First-principles data

rev-vdW-DF2 run on InZr₄Sc (Cmmm) finished: volume of the conventional unit cell (Z = 2) = 273.5 Å³
PBEsol run on Cs2InCrI3Cl3 (Fmm2) finished: unit cell volume = 1401 Å³, number of atoms in the cell = 40, volume per atom = 35.03 Å³
r²SCAN+rVV10 run on CaBa₂Cl₆ (Immm) finished: conventional cell volume = 534.4 Å³, number of atoms in the cell = 18
r²SCAN run on Mn6Au2Sn (I4/mmm) finished: unit cell volume (Z = 2) = 293.4 Å³
PBEsol run on beta-elemental tin finished: cell volume V (4 atoms) = 106.7 Å³, volume per atom = 26.68 Å³
GFN1-xTB (tight binding) run on W₂S₃Se (Pm) (remark: doubtful: it relaxed to a cell whose proportions differ from the given one's by over 8%) finished: volume of the unit cell = 104.0 Å³, number of formula units Z = 1
WC run on face-centered cubic hafnium metal finished: volume of the unit cell = 86.15 Å³, number of atoms in the cell = 4
PBEsol run on nickel monoantimonide (Cmcm) finished: unit-cell volume = 134.8 Å³, number of formula units Z = 4, volume per atom = 16.86 Å³
PBE run on NiTaTe2 (Pmna) finished: volume of the conventional unit cell (16 atoms) = 393.6 Å³
r²SCAN+rVV10 run on mercury monoxide (R3̄c) finished: volume of the conventional unit cell (hexagonal axes, 36 atoms) = 662.8 Å³, volume per atom = 18.41 Å³
PBE run on SnPbSrBaO₆ (P3m1) finished: volume of the unit cell (Z = 1) = 192.3 Å³
rVV10 run on B₂S₂O₉ (C2) finished: volume of the conventional unit cell (Z = 2) = 281.5 Å³, volume per atom = 10.83 Å³
HSE06 run on Zn₃Hg₄Se₂Te₅ (R3m) finished: cell volume (hexagonal axes, 42 atoms) = 1297 Å³, volume per atom = 30.88 Å³
r²SCAN+D3(BJ) run on ZnHgMgS₃ (Cm) finished: conventional cell volume = 266.6 Å³, number of formula units Z = 2
PBE+D3 run on potassium metaniobate (Pm3̄m) finished: cell volume (Z = 1) = 64.20 Å³, volume per atom = 12.84 Å³
SevenNet-0 (machine-learned potential) run on Heusler Rh₂MnSi finished: conventional cell volume (16 atoms) = 215.9 Å³